With r2SCAN, we obtain for Ru5AuAl6 in #71 an Im ε_inter at ħω = 0.5 eV of 101, an Im ε_inter at ħω = 0.75 eV of 32, an Im ε_inter at ħω = 1 eV of 16, an Im ε_inter at ħω = 1.25 eV of 9.9, an Im ε_inter at ħω = 1.5 eV of 8.2 and an Im ε_inter at ħω = 2 eV of 9.1. Calculations on the rhombohedral AgInO2 (01-12)/rock-salt NaI (100) heterojunction with r²SCAN+rVV10 with HSE06 band edges yield a VBO (AgInO2 − NaI) of -0.10 eV and a CBO (AgInO2 − NaI) of -2.96 eV. Calculations on Y2IrPd3Ge4 in #115 with r2SCAN yield a formation enthalpy of -0.79 eV/atom. Calculations on Cs8Zn11GeS16 in P1 with HSE06 yield a theoretical band gap including spin-orbit coupling of 2.85 eV. Calculations on Ag3SbO4 in P-43n with TM yield a theoretical E_g of 0.00 eV. With r²SCAN+rVV10, we obtain for LaPt3Cu2 in #191 an atomic volume of 17.1 Å³ per atom. Calculations on Sr2MgAu4In3 in #115 with r2SCAN yield a Sr 4d projected DOS at the Fermi level (states/eV per Sr atom) of 0.67, an Au 5d projected DOS at the Fermi level (states/eV per Au atom) of 0.094, an In 5s projected DOS at the Fermi level (states/eV per In atom) of 0.060 and an In 5p projected DOS at the Fermi level (states/eV per In atom) of 0.83. With r2SCAN, we obtain for amorphous Ni-P alloy (19 at.% P, balance Ni) (remark: a learned potential made the glass) an isochoric specific heat capacity from harmonic phonons at 100 K of 0.241 J g⁻¹ K⁻¹, an isochoric specific heat capacity from harmonic phonons at 150 K of 0.329 J g⁻¹ K⁻¹, an isochoric specific heat capacity from harmonic phonons at 200 K of 0.377 J g⁻¹ K⁻¹, an isochoric specific heat capacity from harmonic phonons at 250 K of 0.405 J g⁻¹ K⁻¹, an isochoric specific heat capacity from harmonic phonons at 300 K of 0.422 J g⁻¹ K⁻¹ and an isochoric specific heat capacity from harmonic phonons at 400 K of 0.441 J g⁻¹ K⁻¹. Calculations on C6H6AlIO2 in #2 with r²SCAN+D3(BJ) (remark: doubtful: the cell isn't fully relaxed) yield a theoretical E_g of 3.23 eV. Calculations on K2Os(NO)(NO2)2Cl3 in #11 with r2SCAN yield an energy separation between the two highest valence bands of 0.00 eV. Calculations on CsO4Br in F-43m with LDA yield a lowest optical-branch frequency at the BZ center (negative for an imaginary mode) of 33.84 1/cm. With r2SCAN, we obtain for Zn3BeSe4 in P-43m a largest thickness-shear coupling k² of 0.0 %, a maximum effective transverse piezoelectric stress constant of a clamped thin film of 0.04 C/m2 and a maximum piezoelectric energy-harvesting figure of merit (FOM) of 0.02 GPa. With r2SCAN, we obtain for Mg6InSn in #187 a distance between nearest magnesium atoms of 3.14 Å, a minimum Mg–In interatomic distance of 3.15 Å and a minimum Mg–Sn interatomic distance of 3.15 Å. With r²SCAN and HSE06, we obtain for Mn(IO3)2 (manganese(II) iodate) in #4 a max. longitudinal piezo coefficient e of 1.17 C/m2, an effective d_33 along the optimum direction of 47.7 pC/N, a largest piezoelectric shear constant d of 38.8 pC/N, an abs(d_h) of 39.7 pC/N, a maximum g_33 over all directions of 525 mV m/N and a maximum piezoelectric coupling k² for the thickness mode of 40.3 %. Calculations on SrZnO2 (strontium zinc oxide) in #166 with r²SCAN shifted to the HSE06 gap yield a refractive index n (λ → ∞) of 1.76, a high-frequency dielectric constant ε_∞ of 3.11, a refractive index at 589 nm of 1.80, a zero-frequency electronic birefringence Δn(0) of 0.163, a double refraction for 589 nm light of 0.179 and a V_d of 27. With r2SCAN, we obtain for AcScGeO5 in #15 an atomic volume of 14.0 Å³ per atom. With r2SCAN, we obtain for YZr2Ga6 in #191 a mean Bader atomic volume of yttrium of 15.6 Å3, a mean Bader atomic volume of zirconium of 16.5 Å3 and a mean Bader atomic volume of gallium of 19.8 Å3. With r2SCAN, we obtain for BaCuMgF7 in #14 (600 K) a cubic anharmonic force as a percentage of the harmonic force at classical thermal displacements of 27, a Γ_4ph as a percentage of Γ_total for heat-carrying phonons of 11 and a coherence contribution to lattice thermal conductivity in percent of 40. With HSE06, we obtain for hafnium substituting for yttrium (6-fold site) in Y3InN2 in #194 (on 1 of 18 sublattice sites) a ΔE_sub of 0.34 eV. With r2SCAN, we obtain for BiNbSe in C2/m a product of resistivity and electron mean free path along the least favourable axis of 66.6 ×10⁻¹⁶ Ω m². With r2SCAN, we obtain for Pt5Ag in #65 (same cell size and shape as Pt5Cu) a lowest optical-branch frequency at the BZ center (negative for an imaginary mode) of 110.7 1/cm. With r2SCAN, we obtain for the TiGeO4 (101) surface in #119 (O-terminated, with Ti beneath, from the bulk band edges) a surface IP of 7.38 eV. Calculations on the NbOI2 homobilayer with r²SCAN+rVV10 yield a reversible work of separation per unit interface area of 0.249 J/m2, an interlayer shear stiffness of 17.4 GPa/nm and a spacing between the closest atomic planes of the two layers of 2.84 Å. With HSEsol, we obtain for ordered Fr2KI0.5Cl2.5 in #164 a theoretical E_g of 4.28 eV. With r²SCAN+rVV10, we obtain for C4H12F6N10Si in #2 a ratio of bulk modulus to shear modulus of 2.65, a longitudinal sound velocity of 4.79 km s⁻¹, a speed of sound (transverse waves) of 2.40 km s⁻¹, a v_m of 2.69 km s⁻¹, a Debye temp. of 390 K and a minimum lattice contribution to the thermal conductivity of 1.3 W/m-K. With r2SCAN, we obtain for amorphous Zr61Al20B19 (remark: a learned potential made the glass) a density ρ of 5.642 g/cm³, an average number of nearest neighbors per atom of 11.62, an average bond distance of 2.952 Å and an energy of formation from the elements of -0.265 eV/atom. Calculations on the Fe3Al2B2 (001) surface in #10 (Al-terminated, with Fe beneath) with r2SCAN yield an outward displacement of the outermost Al atoms relative to the slab centre of -0.19 Å. With r2SCAN, we obtain for La2RhSi2 in C2/m a formation enthalpy of -0.92 eV/atom. With r2SCAN, we obtain for Zn3Ga5 in #166 a bulk modulus B_0 of 68 GPa. With r2SCAN, we obtain for Ir2TiAl4 in #166 a lowest optical-branch frequency at the BZ center (negative for an imaginary mode) of 88.77 1/cm. With r2SCAN, we obtain for the random-alloy phase of ScxCa1−xS (x = 0.5) in #225 a mean first-shell distance R for Sc–S pairs of 2.67 Å and a mean first-shell distance R for Ca–S pairs of 2.77 Å. Calculations on Ba2Ag in #12 with r2SCAN yield a log-log slope of magnetic moment versus volume of 0.10 and a bulk modulus under hydrostatic loading of 13.1 GPa.